* triclinic BaAl$_{2}$TiSe$_{6}$ (No. 1): PBE net magnetic moment 0.00 μB/formula unit
* Hf3ZrO8 (P2): r2SCAN magnetic moment 0.00 μB/formula unit
* monoclinic CoGeSe (No. 14): r2SCAN+rVV10 net moment 0.00 μB/formula unit
* cubic SrCu$_{7}$O$_{12}$ (No. 204): r2SCAN magnetic moment per formula unit 0.00 μB
* Zn3Sb2 (P-4m2): r2SCAN total spin moment 0.00 μB per formula unit
* orthorhombic W$_{9}$N (No. 38): r2SCAN magnetic moment per formula unit 0.00 μB
* monoclinic NaAgBeSiS$_{4}$ (No. 7): r2SCAN magnetic moment 0.00 μB/formula unit
* tetragonal CoRuSi (No. 129): r2SCAN magnetic moment 0.00 μB per formula unit